Calculated properties

Ta-Pt-Cu compound Ta2PtCu [Pmm2] | r2SCAN | E_hull 87 meV atom⁻¹ | cohesive energy 6.69 eV/atom | electronic DOS g(E_F) 0.63 per eV per atom | bare Sommerfeld coefficient 5.96 mJ/(mol K²) | mass per unit volume 16.29 g/cc | heat of formation with spin-orbit effects included -0.320 eV/atom
Mg-Zr-Pt compound Mg3Zr2Pt2 [R-3m] | r2SCAN | E_hull 5 meV atom⁻¹ | cohesive energy 4.72 eV/atom | electronic DOS g(E_F) 0.50 per eV per atom | bare Sommerfeld coefficient 8.26 mJ/(mol K²) | mass per unit volume 7.75 g/cc | heat of formation with spin-orbit effects included -0.736 eV/atom
Zr-Rh-Pd-Al compound Zr3Rh2PdAl3 [P-62m] | PBEsol+DMFT | γ 11.079 mJ/(mol K²)
quaternary Heusler MnCoNiSn | r2SCAN, quasi-harmonic to first order, at constant pressure, with the electrons' part, if any | constant-pressure heat capacity C_p at room temperature computed with the r2SCAN functional 95.6 J/(mol K)
Mg-Y-Pt compound MgYPt2 [Fm-3m] | PBEsol | frequency of the lowest Γ-point optical mode (negative values denote imaginary frequencies) 70.96 1/cm | average linear thermal expansion coefficient at room temperature 13.76 ppm/°C | Grüneisen parameter at room temperature 2.281 | constant-pressure heat capacity at room temperature 99.64 J/(mol K) | standard entropy at 298.15 K 171.44 J/(mol K)
rubidium chromium chloride (RbCrCl3) [C2/c] | r2SCAN+U+rVV10 | vibrational entropy at 50 K 33.0 J/(mol K) | vibrational entropy at 100 K 81.0 J/(mol K) | vibrational entropy at 200 K 150.5 J/(mol K) | vibrational entropy at 298 K 196.5 J/(mol K) | vibrational entropy at 600 K 281.5 J/(mol K) | vibrational entropy at 1000 K 344.5 J/(mol K)
scandium niobium oxide (ScNb2O6) [P21] | PBEsol+DMFT | γ 11.547 mJ/(mol K²)
CdSiAsP [Cc] | r2SCAN | heat capacity at 50 K and constant volume 25.6 J/(mol K) | heat capacity at 100 K and constant volume 50.0 J/(mol K) | heat capacity at 200 K and constant volume 77.2 J/(mol K) | heat capacity at 298 K and constant volume 88.0 J/(mol K) | heat capacity at 600 K and constant volume 96.4 J/(mol K) | heat capacity at 1000 K and constant volume 98.4 J/(mol K)
Mg-Ag-Ga compound Mg2Ag3Ga [Cmmm] | r2SCAN | E_hull 26 meV atom⁻¹ | cohesive energy 2.61 eV/atom | electronic DOS g(E_F) 0.23 per eV per atom | bare Sommerfeld coefficient 3.18 mJ/(mol K²) | mass per unit volume 7.02 g/cc
beta-dichromium nitride (Cr2N), at 4 GPa | PBEsol+DMFT | γ 12.186 mJ/(mol K²)
lanthanum aluminum germanide (La3AlGe3) [Imm2] | r2SCAN | E_hull 35 meV atom⁻¹ | cohesive energy 4.71 eV/atom | electronic DOS g(E_F) 0.46 per eV per atom | bare Sommerfeld coefficient 7.63 mJ/(mol K²) | mass per unit volume 6.10 g/cc
holmium nickel silicide (HoNi2Si2) [I4/mmm] | r2SCAN | E_hull 0.0 meV atom⁻¹ | electronic DOS g(E_F) 0.60 per eV per atom | bare Sommerfeld coefficient 7.05 mJ/(mol K²) | mass per unit volume 7.70 g/cc
PtCuZn2 [I4/mmm] | r2SCAN | E_hull 0.0 meV atom⁻¹ | cohesive energy 3.53 eV/atom | electronic DOS g(E_F) 0.29 per eV per atom | bare Sommerfeld coefficient 2.76 mJ/(mol K²) | mass per unit volume 12.07 g/cc | heat of formation with spin-orbit effects included -0.385 eV/atom
Sr-Mg-Ir-Pd compound Sr2Mg6IrPd [Fm-3m] | r2SCAN | E_hull 71 meV atom⁻¹ | cohesive energy 2.77 eV/atom | electronic DOS g(E_F) 0.44 per eV per atom | bare Sommerfeld coefficient 10.5 mJ/(mol K²) | mass per unit volume 3.92 g/cc | heat of formation with spin-orbit effects included -0.260 eV/atom
Co-Ni compound CoNi5 [P-62m] | PBEsol+DMFT | γ 144.30 mJ/(mol K²)
Sc2AsBrCl [P3m1] | r2SCAN+rVV10 | E_hull 2 meV atom⁻¹ | cohesive energy 4.79 eV/atom | electronic DOS g(E_F) 0.31 per eV per atom | bare Sommerfeld coefficient 3.60 mJ/(mol K²) | mass per unit volume 4.02 g/cc
PdSe (palladium(II) selenide) [P42/m] | r2SCAN | E_hull 0.0 meV atom⁻¹ | cohesive energy 3.70 eV/atom | electronic DOS g(E_F) 0.05 per eV per atom | bare Sommerfeld coefficient 0.24 mJ/(mol K²) | mass per unit volume 7.68 g/cc [observed: density 7.8 g/cm³]
barium germanide (Ba2Ge3) [Imm2] | r2SCAN | E_hull 105 meV atom⁻¹ | cohesive energy 3.71 eV/atom | electronic DOS g(E_F) 0.45 per eV per atom | bare Sommerfeld coefficient 5.30 mJ/(mol K²) | mass per unit volume 5.10 g/cc
gold indium germanide (Au7In2Ge2) [C2/m] | r2SCAN | E_hull 47 meV atom⁻¹ | cohesive energy 3.38 eV/atom | electronic DOS g(E_F) 0.30 per eV per atom | bare Sommerfeld coefficient 7.7 mJ/(mol K²) | mass per unit volume 13.43 g/cc | heat of formation with spin-orbit effects included -0.063 eV/atom
pyrite-type ruthenium diselenide (RuSe2) | r2SCAN | heat capacity at 50 K and constant volume 10.5 J/(mol K) | heat capacity at 100 K and constant volume 38.4 J/(mol K) | heat capacity at 200 K and constant volume 62.1 J/(mol K) | heat capacity at 298 K and constant volume 68.7 J/(mol K) | heat capacity at 600 K and constant volume 73.2 J/(mol K) | heat capacity at 1000 K and constant volume 74.1 J/(mol K) [observed: heat capacity 69.87 J/(mol K) (298 K)]
erbium silicide (Er5Si3) [P63/mcm] | r2SCAN | E_hull 0.0 meV atom⁻¹ | electronic DOS g(E_F) 0.47 per eV per atom | bare Sommerfeld coefficient 8.88 mJ/(mol K²) | mass per unit volume 8.12 g/cc [observed: density 8.267 g/cm³ (X-ray)]
NbWIr6 [P-6m2], 1 + 1 superlattice | PBEsol+DMFT | γ 8.280 mJ/(mol K²)
amorphous B60N40 at 2.518 g/cm³ | r2SCAN+rVV10 (remark: a learned potential made the glass) | lattice vibrational entropy at room temperature 0.802 k_B per atom | zero-point energy 142 meV atom⁻¹
barium actinium rhodium oxide (Ba2AcRhO6) [C2/m] | r2SCAN | E_hull 31 meV atom⁻¹ | cohesive energy 5.42 eV/atom | electronic DOS g(E_F) 0.32 per eV per atom | bare Sommerfeld coefficient 7.4 mJ/(mol K²) | mass per unit volume 7.18 g/cc | heat of formation with spin-orbit effects included -2.414 eV/atom